Crystal  Symmetry  System  Method  Result
Ag3Au3In  P63/m  (0001) surface  the study of adsorption in HSE06+D4 (starting from r2SCAN's structures)  adsorption energy of hydrogen from HSE06 with the D4 dispersion correction 0.06 eV; adsorption energy of chlorine from HSE06 with the D4 dispersion correction -0.68 eV; hydrogen adsorption energy minus chlorine adsorption energy using HSE06 with the D4 dispersion correction 0.74 eV
hexagonal diplatinum silicide (Pt2Si)  P-62m  (11-21) surface  the study of adsorption in HSE06+D4 (starting from r2SCAN's structures)  adsorption energy of hydrogen from HSE06 with the D4 dispersion correction -0.78 eV